First-principles data

Ga$_{2}$SrO$_{4}$ [P2$_{1}$/c, monoclinic], antisite gallium on the strontium sublattice (GaSr), 4e Wyckoff site, (x, y, z) = (0.46, 0.74, 0.15) by r²SCAN with HSE06 band edges => unpaired electron count at charge +1 0.00, unpaired electron count at charge 0 1, unpaired electron count at charge -1 0.00
AgBa$_{2}$ [P$\bar{3}$m1, trigonal] by PET-OMAD-S (machine-learned potential) => lowest ω$_{opt}$(Γ) (< 0 if imaginary) 73.50 1/cm
Ru$_{2}$ZnBa$_{6}$O$_{12}$ [C2/m, monoclinic] by r²SCAN => one-dimensional rms displacement of Ba atoms at 298 K 0.081 Å, one-dimensional rms displacement of Zn atoms at 298 K 0.084 Å, one-dimensional rms displacement of Ru atoms at 298 K 0.061 Å, one-dimensional rms displacement of O atoms at 298 K 0.091 Å
AgCs$_{4}$PO$_{4}$ [P2$_{1}$/c, monoclinic] by TASK => calculated TASK lowest direct band gap minus fundamental band gap 0.13 eV
AlMgSc$_{6}$ [P4/mmm, tetragonal] by r²SCAN => real part of the relative permittivity at 633 nm -6.5, imaginary permittivity ε″ at 633 nm 14
GaN, germanium–phosphorus defect pair (GeGa–PN) by r²SCAN => lowest calculated energy vs. the NN pair (charge +1, separation 3.23 Å) 0.27 eV, lowest calculated energy vs. the NN pair (charge +1, separation 3.73 Å) 0.19 eV, lowest calculated energy vs. the NN pair (charge +1, separation 3.74 Å) 0.16 eV, lowest calculated energy vs. the NN pair (charge +1, separation 4.54 Å) 0.12 eV
PdC$_{6}$N$_{2}$H$_{18}$Cl$_{2}$ [C2/m, monoclinic] by r²SCAN+rVV10 => ΔE$_{hull}$ 90 meV atom⁻¹, cohesive energy 3.93 eV/atom, theoretical density 1.83 g/cm3
V$_{2}$TiSr$_{3}$O$_{9}$ [C2, monoclinic] by HSE => high-frequency dielectric constant ε$_{∞}$ 5.50, refraction index 2.34, refractive index anisotropy (Δn) 0.042, reflectivity below the band gap 0.162, optical polarizability 25.1 Å³ per formula unit
IrIn$_{2}$O$_{6}$ [P4$_{2}$/mnm, tetragonal] by PBEsol+U => static dielectric constant 29
Ra$_{2}$CuP$_{2}$O$_{8}$ [C2/m, monoclinic] by r²SCAN+U => d$_{NN}$(P–O) 1.52 Å, d$_{NN}$(Cu–O) 1.95 Å, d$_{NN}$(Ra–O) 2.71 Å
AuAgP$_{3}$ [C2/m, monoclinic] by r²SCAN (remark: By 300 K the gap moves by over half of itself, which is too much for a theory of second order) => RMS displacement per Cartesian direction of P atoms at 0 K 4.8 pm, RMS displacement per Cartesian direction of P atoms at 300 K 9.3 pm, RMS displacement per Cartesian direction of Ag atoms at 0 K 4.8 pm, RMS displacement per Cartesian direction of Ag atoms at 300 K 14.0 pm, RMS displacement per Cartesian direction of Au atoms at 0 K 3.8 pm, RMS displacement per Cartesian direction of Au atoms at 300 K 11.1 pm
Ni$_{2}$Zr$_{2}$Hf$_{3}$ [C2/m, monoclinic] by r²SCAN => average Bader volume per Hf atom 18.9 Å3, average Bader volume per Zr atom 18.1 Å3, average Bader volume per Ni atom 20.6 Å3
Sr$_{3}$VRuO$_{7}$ [I4/mmm, tetragonal], randomly mixed alloy by r²SCAN+U => mean first-shell distance R for V–O pairs 1.93 Å, mean first-shell distance R for Ru–O pairs 1.97 Å
C$_{17}$H$_{9}$ClO$_{3}$ [P$\bar{1}$, triclinic] by r²SCAN+rVV10 => ⟨q$_{Bader}$⟩(C) 0.17 e, ⟨q$_{Bader}$⟩(H) 0.09 e, ⟨q$_{Bader}$⟩(O) -1.17 e, ⟨q$_{Bader}$⟩(Cl) -0.22 e
Ga$_{5}$Ac$_{3}$PbO$_{14}$ [P321, trigonal] by r²SCAN => volume per atom 14 Å^3/atom
rhombohedral MoS$_{2}$(0001) covered by orthorhombic MoO$_{3}$(100) by r²SCAN+rVV10 => work of separation 0.249 J/m^2, shortest interatomic distance across the interface 3.06 Å, interfacial dipole shift 1.41 eV